Computed values

β-pyrochlore KOs2O6 / PBE / spin magnetic moment μS on the osmium atom: 0.00 Bohr magnetons